rhombohedral Zn₃Al₂SeS₅ [R3]
functional: r²SCAN
effective mass of electrons: 0.24 mₑ

rhombohedral Cd₅Zn₂Se₇ [R3m], under biaxial strain of +1% in the (0001) plane
functional: PBEsol
effective mass of electrons: 0.06 mₑ

monoclinic Li₃AgH₄Se₂S₂ [P2], 2/2 SL
functional: optB88-vdW
effective mass of electrons: 0.39 mₑ

trigonal RbLiTeI₆ [P312]
functional: r2SCAN+rVV10
effective mass of electrons: 1.40 mₑ

hexagonal CaPtO₃ [P6₃22]
functional: LDA
remark: doubtful
effective mass of electrons: 1.69 mₑ

rhombohedral Cs₂Li₂ZnF₆ [R-3m]
functional: r²SCAN
effective mass of electrons: 0.54 mₑ

rhombohedral BaSrSTe [R3m]
functional: PBEsol
effective mass of electrons: 0.38 mₑ

Na2C3O2 [C2/c]
functional: r²SCAN
effective mass of electrons: 2.70 mₑ

MgGa2O4 [Pnma], +2.25% shear strain between [100] and [010]
functional: PBEsol
effective mass of electrons: 0.26 mₑ

cubic Sr₄PoS₃ [Pm-3m]
functional: optB88-vdW
effective mass of electrons: 0.38 mₑ

monoclinic Bi₅Nb₂O₁₂ [C2/m]
functional: r²SCAN
effective mass of electrons: 6.60 mₑ

triclinic MgMnV(PO₄)₂F₂ [P-1]
functional: r2SCAN+U
effective mass of electrons: 15.00 mₑ

Zn3AsCl2Br [Pm]
functional: PBEsol
effective mass of electrons: 0.19 mₑ

monoclinic CaSbS₂Br [C2/m]
functional: rev-vdW-DF2
effective mass of electrons: 0.39 mₑ

triclinic C₆H₅IN₂O₂ [P-1]
functional: r2SCAN+rVV10
effective mass of electrons: 4.10 mₑ

monoclinic Sr₄P₂BrCl [P2/m]
functional: r2SCAN+rVV10
effective mass of electrons: 0.47 mₑ

CdZrF6 [Cmme]
functional: r²SCAN
effective mass of electrons: 0.68 mₑ

cubic perovskite CsSrF₃
functional: r²SCAN
effective mass of electrons: 0.48 mₑ

orthorhombic SnClF₃ [Cmcm], under an applied pressure of 3 GPa
functional: rVV10
effective mass of electrons: 0.41 mₑ

monoclinic HfTeSe₄ [P2/m]
functional: vdW-DF2
effective mass of electrons: 0.18 mₑ

luzonite-type InGa₃As₄
functional: r2SCAN+rVV10
effective mass of electrons: 0.05 mₑ

orthorhombic Ba₂UO₃N [Immm]
functional: r²SCAN
effective mass of electrons: 0.96 mₑ

AgHgPS4 [Pc]
functional: r²SCAN
effective mass of electrons: 0.34 mₑ

monoclinic Cs₂H₂Po [C2/c]
functional: r2SCAN+rVV10
effective mass of electrons: 0.65 mₑ

orthorhombic TlO(OH) [Pmn2₁]
functional: r²SCAN
effective mass of electrons: 0.21 mₑ

InSiTe₃, two-dimensional (2D) nanosheet
functional: GLLB-SC
effective mass of electrons: 0.35 mₑ

rhombohedral CaIr(BO₃)₂ [R-3]
functional: r²SCAN
effective mass of electrons: 8.00 mₑ

trigonal Ca₃Ga₃Ge₂SbO₁₄ [P321]
functional: r²SCAN
effective mass of electrons: 0.40 mₑ

tetragonal SrSnN₂ [I-42d]
functional: rSCAN
effective mass of electrons: 0.25 mₑ

orthorhombic HfGeO₄ [Pmn2₁]
functional: r²SCAN
effective mass of electrons: 0.42 mₑ

HgZn4Te5 [P3m1]
functional: r²SCAN
effective mass of electrons: 0.09 mₑ

NaAg3TiSe4 [P-43m]
functional: SCAN
remark: doubtful
effective mass of electrons: 1.74 mₑ